Calculated properties

When KHg2O2I [P6222] (at 300 K) is calculated with r2SCAN+rVV10, the single-grain lattice thermal conductivity κl (a axis, 100 nm grain) is 1.4 W/(m K), the b-axis κph within one 100 nm crystallite is 1.4 W/(m K) and the grain-interior phonon thermal conductivity parallel to c at 100 nm grain size is 0.42 W/(m K). We ran HSEsol on a (101̄1)-oriented ilmenite-type ZnGeO₃ surface (12.4 Å film) and found that its theoretical minimum direct band gap is 3.539 eV. When electrons in AgP3Se6 [C2] is calculated with HSE06 with spin–orbit coupling, the maximum PF/τ at room temperature is 6.3 ×10¹⁰ W/(m K² s), the maximum PF/τ at 600 K is 19 ×10¹⁰ W/(m K² s) and the maximum PF/τ at 900 K is 30 ×10¹⁰ W/(m K² s). When orthorhombic NbMoO₅ [Pmma] is calculated with PET-MAD-S 1.6 (machine-learned potential), the minimum optical phonon frequency ω_min at the Γ point (imaginary modes negative) is -191.9 cm-1. We ran r2SCAN with spin–orbit coupling on tetragonal NiRhP [P4/nmm] (remark: The undoped crystal's own electrons and holes change the coefficient by 10 μV/K or more up to 10²¹ per cm³ at 300 K, up to 10²¹ at 600 K and up to 10²¹ at 900 K, and the second set's often at heavier doping and lower temperature too. Those values, of which some even have their sign reversed, hang on the overlap, and on giving electrons and holes the same relaxation time. r2SCAN can close a real gap) and found that its undoped electrical conductivity over relaxation time along the a axis at room temperature is 210 ×10¹⁸ per Ω m s, its undoped electrical conductivity over relaxation time along the a axis at 600 K is 210 ×10¹⁸ per Ω m s, its undoped electrical conductivity over relaxation time along the a axis at 900 K is 210 ×10¹⁸ per Ω m s, its σc/τ (undoped, 300 K) is 190 ×10¹⁸ per Ω m s, its σc/τ (undoped, 600 K) is 190 ×10¹⁸ per Ω m s and its σc/τ (undoped, 900 K) is 190 ×10¹⁸ per Ω m s. When monoclinic Ca₂CoIrO₆ [P2₁/c] is calculated with r2SCAN+U, the electric field gradient Vzz at Ca is -2.30 ×10²¹ V/m², the EFG asymmetry (Ca) is 0.26, the unsigned quadrupole coupling constant (QCC) of Ca is 2.27 MHz, the highest NQR transition frequency for Ca is 0.482 MHz, the electric field gradient Vzz at Co is 9.21 ×10²¹ V/m² and the EFG asymmetry (Co) is 0.47. When HfIr3Zn2 [Cmmm] is calculated with r2SCAN, the electronic density of states N(EF) with SO coupling is 0.20 per eV per atom and the atomization energy per atom with SOC is 5.30 eV atom⁻¹. We ran r2SCAN+rVV10 on tetragonal Cu₂ZnGeTe₄ [I4̄2m] and found that its √⟨u²⟩ per Cartesian component for Cu at 0 K is 0.051 Å, its √⟨u²⟩ per Cartesian component for Zn at 0 K is 0.050 Å, its √⟨u²⟩ per Cartesian component for Ge at 0 K is 0.043 Å and its √⟨u²⟩ per Cartesian component for Te at 0 K is 0.039 Å. We ran r2SCAN on tetragonal Hf₈Ga₄N [P4/mmm] and found that its incompressibility is 134 GPa. We ran r2SCAN on cubic PtGeTe [P2₁3] and found that its volume is 21 A^3/atom. We ran HSE06 on a (1 1 1̄)-oriented β-SbO₂ surface (terminated by O (out of SbO) over Sb (out of SbO) and O, from the bulk band edges) and found that its surface ionization energy is 6.9 eV. We ran r2SCAN on tetragonal Pt₁₂GaSn₃ [P4/mmm] and found that its electronic density of states N(EF) with SO coupling is 0.43 per eV per atom. We ran HSE06 on orthorhombic Sr₂Pb [Pnma] and found that its theoretical minimum vertical gap between the valence and conduction bands is 0.08 eV. When rhombohedral LiAlSnPbO₆ [R3] is calculated with PBEsol (remark: doubtful), the harmonic average of the effective mass of holes over crystal directions is 2.061 mₑ. We ran r2SCAN+rVV10 on rhombohedral RbAgB₂Cl₈ [R3̄] and found that its electron eff. mass (ab plane) is 1.1 mₑ and its electron effective mass along the c axis is 1.4 mₑ. When tetragonal BaMgSi [P4/nmm] is calculated with HSE06 with spin–orbit coupling, the Seebeck tensor component Saa at room temperature without doping is 17 μV K⁻¹, the Seebeck tensor component Saa at 600 K without doping is 29 μV K⁻¹, the Seebeck tensor component Saa at 900 K without doping is 36 μV K⁻¹, the undoped c-axis Seebeck coefficient at room temperature is -6 μV K⁻¹, the undoped c-axis Seebeck coefficient at 600 K is -16 μV K⁻¹ and the undoped c-axis Seebeck coefficient at 900 K is -29 μV K⁻¹. We ran r2SCAN on tetragonal Cr₂Ni₉Ga [P4/mmm] and found that its absorption cross section per unit volume of a small sphere in water from 400 to 700 nm is 11 μm²/μm³ and its absorption cross section per unit volume of a small sphere in water from 700 to 1350 nm is 2.9 μm²/μm³. We ran r2SCAN on orthorhombic Pd₆Au₅Al [Immm] and found that its average interband contribution to Im(ε) in the 800–2500 nm range is 29. We ran r2SCAN+rVV10 on monoclinic Au₂TiTe₃ [C2/m] and found that its ratio of bulk modulus to shear modulus is 2.47, its longitudinal elastic wave velocity (vl) is 2.97 km s⁻¹, its vt is 1.52 km s⁻¹, its average speed of sound is 1.70 km s⁻¹, its T_Debye is 172 K and its minimum phonon thermal conductivity is 0.39 W/(m K). When ZrAl₃ (001) (I4/mmm)/FeSi (100) (P2₁3) is calculated with r2SCAN+rVV10, the shortest distance across the interface is 2.24 Å and the interfacial dipole energy is -0.451 eV. We ran r2SCAN on MgCuIn2 [P4mm] and found that its intraband plasma frequency is 8.66 eV, its RMS Fermi velocity is 12.0 ×10⁵ m/s, its resistivity–mean free path product (ρλ) is 8.49 ×10⁻¹⁶ Ω m², its ωp,min is 8.19 eV, its Drude plasma energy (maximum over directions) is 8.88 eV and its figure of merit ρλ along the optimal transport axis is 8.25 ×10⁻¹⁶ Ω m². When holes in InMo3Se3 [P63/m] is calculated with HSE06 with spin–orbit coupling, the maximum PF/τ at 600 K is 0.52 ×10¹⁰ W/(m K² s) and the maximum PF/τ at 900 K is 0.053 ×10¹⁰ W/(m K² s). We ran r2SCAN+rVV10 with HSE06 band edges on a Si atom occupying an As lattice site (Si(As)) in zinc blende InAs (in the growth that favours it most) and found that its ΔEf(q = +1) with the Fermi energy at the VBM is 1.94 eV, its ΔEf(q = 0) with the Fermi energy at the VBM is 1.27 eV and its ΔEf(q = -1) with the Fermi energy at the VBM is 1.29 eV. When monoclinic ScZr₄N [C2/c] is calculated with r2SCAN, the elastic shear modulus is 53.9 GPa, the Young's modulus E is 138 GPa, the negative ratio of transverse to axial strain is 0.28, the theoretical density is 5.77 g/cm3, the modulus of hydrostatic compression is 103 GPa and the Ranganathan–Ostoja-Starzewski anisotropy index is 0.35. When tetragonal Ni₃Rh₄Si [I4/mmm] is calculated with r2SCAN with spin–orbit coupling, the spin magnetization is 0.25 T. We ran HSE06 on trigonal HfTi₃Si₂C₆ [P3m1] (remark: doubtful: it includes the strain energy of another functional's geometry) and found that its formation energy from the elements is -0.2 eV atom⁻¹. When YThCo2Sn2 [P4/nmm] is calculated with r2SCAN, the maximum on-site magnetic moment is 1.51 μB, the μ0M is 0.00 T, the absolute DOS spin polarization at EF is 0.00 % and the energy of the lowest non-ferromagnetic order relative to the ferromagnetic state is -5 meV per magnetic atom. We ran r2SCAN with HSE06 band edges on an O atom occupying a P lattice site (O(P)) in tetragonal InAlP₂ [I4̄2d] (in the growth that favours it most) and found that its defect formation energy at mid-gap is 2.56 eV. We ran r2SCAN on monoclinic Rh₈PdPt₂ [C2/m] and found that its Rh 4d partial density of states at the Fermi level per eV per Rh atom is 1.55, its Pd 4d partial density of states at the Fermi level per eV per Pd atom is 1.04 and its Pt 5d partial density of states at the Fermi level per eV per Pt atom is 1.00. When tetragonal Sr₂RhAuC [P4/mmm] is calculated with r2SCAN, the Rh 4d PDOS per atom integrated over occupied states is 8.3, the normalized first moment of the occupied Rh 4d projected density of states about EF is -2.44 eV, the Au 5d PDOS per atom integrated over occupied states is 9.9, the normalized first moment of the occupied Au 5d projected density of states about EF is -4.29 eV, the C 2p PDOS per atom integrated over occupied states is 3.5 and the normalized first moment of the occupied C 2p projected density of states about EF is -2.72 eV. We ran r2SCAN on tetragonal VWRu₂ [P4/mmm] and found that its unscreened Drude plasma energy is 5.15 eV, its minimum unscreened plasma energy over polarizations is 3.59 eV, its total solar absorptance of an opaque surface is 35 %, its luminous transmittance T_lum for a 10 nm thin film is 10 %, its hyperbolic window width is 0.00 eV and its average interband contribution to Im(ε) in the 800–2500 nm range is 48. When monoclinic MgB₁₂C₂ [C2/c] is calculated with r2SCAN, the electric field gradient Vzz at Mg is -2.27 ×10²¹ V/m², the EFG asymmetry (Mg) is 0.10, the unsigned quadrupole coupling constant (QCC) of Mg is 10.9 MHz, the highest NQR transition frequency for Mg is 3.27 MHz, the electric field gradient Vzz at C is 0.70 ×10²¹ V/m² and the EFG asymmetry (C) is 0.47.